According to r²SCAN+rVV10, a film of tetragonal Nb₂₁S₈(110) on hexagonal ScB₂(112̄0) has a work of separation W_sep of 4.27 J m⁻², a shortest nearest-neighbour distance across the interface of 2.36 Å and a contact potential of -0.01 eV. At the r²SCAN+rVV10 level, P-4m2 Si3Ge(210) [diamond structure (310)] on Fm-3m NaBr(100) shows a work of separation W_sep of 0.287 J m⁻², a shortest nearest-neighbour distance across the interface of 2.52 Å and an interface dipole of 0.947 eV. According to r²SCAN+rVV10, a film of 3C-Ag(100) on orthorhombic CaSnO₃(010) (remark: this method failed a lab check: work of separation) has a work of separation W_sep of 1.25 J m⁻². According to r²SCAN+rVV10, a film of rhombohedral HgIn(101̄4) on defect chalcopyrite ZnIn₂Se₄(100) (remark: this method failed a lab check: work of separation) has a work of separation W_sep of 0.76 J m⁻². According to r²SCAN+rVV10, a film of hexagonal Pr(0001) on cubic MgAu(110) has a work of separation W_sep of 2.01 J m⁻², a shortest nearest-neighbour distance across the interface of 2.99 Å and a contact potential of -0.827 eV. At the r²SCAN+rVV10 level, two-layer 1T-TaS₂ (remark: this method failed a lab check: work of separation) shows an ideal work of separation of 0.352 J m⁻². According to r²SCAN+rVV10, a film of 3C-Ag(100) on orthorhombic Te₂SO₇(010) (remark: this method failed a lab check: work of separation) has a work of separation W_sep of 0.198 J m⁻². At the r²SCAN+rVV10 level, a film of cubic SrMg(110) on orthorhombic ScAlN₂(010) [wurtzite (10-10)] (remark: this method failed a lab check: work of separation) shows a work of separation W_sep of 1.44 J m⁻².